PET-OMat-S (machine-learned potential) predicts that V3Au5 (Amm2) has a lowest q = 0 optical phonon frequency ν<sub>opt</sub> (minus sign if imaginary) of 39.72 1/cm.

PBEsol gives InAl<sub>3</sub>N<sub>2</sub>As<sub>2</sub> (Cm) a lowest q = 0 optical phonon frequency ν<sub>opt</sub> (minus sign if imaginary) of 31.32 1/cm.

PBEsol gives Zr<sub>3</sub>RhFe<sub>2</sub>Al<sub>3</sub> (P-62m) a lowest q = 0 optical phonon frequency ν<sub>opt</sub> (minus sign if imaginary) of 126.4 1/cm.

r2SCAN gives Li<sub>2</sub>SrI<sub>4</sub> (C2/m) (on the lattice of Li2CaI4) a lowest q = 0 optical phonon frequency ν<sub>opt</sub> (minus sign if imaginary) of 27.65 1/cm.